{"formula": "Rb2SrTa2O7", "sg": "No. 139", "xc": "r2SCAN meta-GGA", "ρ_calc [g/cm^3]": 6.74, "energy above the lowest-energy combination of other phases [meV atom⁻¹]": -65, "cohesion energy [eV/atom]": 6.24}
{"formula": "rutile MoO2", "xc": "rev-vdW-DF2", "DOS within ~0.2 eV of EF [states/eV per atom]": 0.493, "degree of spin polarisation around EF [%]": 33.99, "largest atomic spin magnetic moment [μ_B]": 1.686, "total-energy difference E − E_Fd-3m [meV atom⁻¹]": -196.1}
{"formula": "NpIrP", "sg": "I41md", "xc": "r2SCAN meta-GGA", "V/N [A^3/atom]": 19.1}
{"formula": "Bi2GeO5", "sg": "No. 36", "xc": "r2SCAN meta-GGA", "ρ_calc [g/cm^3]": 8.08, "energy above the lowest-energy combination of other phases [meV atom⁻¹]": 8, "cohesion energy [eV/atom]": 4.36}
{"formula": "Tl2CdGeTe4", "sg": "I-42m", "xc": "AFQMC on cohesion (against r²SCAN+rVV10)", "auxiliary-field quantum Monte Carlo correction to the cohesive energy [eV/atom]": -0.10}
{"formula": "Li2CrO3", "sg": "No. 40", "case": "double counting: following, kelvin: 600", "xc": "PBEsol+DMFT at 600 K", "magnetic-ion share of the DOS at whichever edge of that gap has the smaller share [%]": 67}
{"formula": "Cs2CaF4", "sg": "No. 139", "xc": "r²SCAN, with faces that a learned potential relaxed and DFT didn't", "formation energy of a 5 nm nanoparticle from MLIP-relaxed slabs (no DFT relaxation) [eV/atom]": -3.431}
{"formula": "Be3WN4", "sg": "P63mc", "xc": "Boltzmann equation in r²SCAN", "relative coherence contribution to the lattice thermal conductivity at 300 K (BTE, r2SCAN) [%]": 2, "average lattice thermal conductivity at 300 K (r2SCAN) [W/m·K]": 23.6, "ratio of largest to smallest principal lattice thermal conductivity at 300 K from the phonon Boltzmann equation at the r²SCAN level": 1.22, "minimum over directions of the lattice thermal conductivity κl at 300 K from r2SCAN Boltzmann transport [W/m·K]": 22.01, "average phonon linewidth-to-frequency ratio at 300 K from the Boltzmann transport equation with r2SCAN [%]": 0.7}
{"formula": "Mn2RhCl6", "sg": "No. 58", "xc": "r²SCAN+rVV10", "maximum altermagnetic spin splitting [eV]": 0.40, "mean altermagnetic band splitting [eV]": 0.056, "E(lowest non-altermagnetic order) − E(lowest altermagnetic order) [meV per magnetic atom]": 3.1}
{"formula": "hexagonal MnTe", "case": "double counting: following, kelvin: 600", "xc": "PBEsol+DMFT at 600 K", "relative DMFT spectral weight of the magnetic ions at the poorer gap edge (taken as 0 for no gap or a gap set by a wide band) [%]": 0.0}
{"formula": "Zr4Os3Cl2", "sg": "No. 139", "xc": "DFT (PBE)", "ρ_calc [g/cm^3]": 9.14, "energy above the lowest-energy combination of other phases [meV atom⁻¹]": 128, "cohesion energy [eV/atom]": 6.68, "electronic density of states at the Fermi level N(EF) [per eV per atom]": 0.44}
{"formula": "Eu2Os2I", "sg": "No. 194", "xc": "r²SCAN+rVV10", "remark": "the magnetic order is undecided", "site magnetic moment (max.) [μ_B]": 6.80, "Js [T]": 1.18, "Fermi-level spin polarization magnitude [%]": 27, "FM stabilisation energy against the most favourable competing order [meV per magnetic atom]": 3}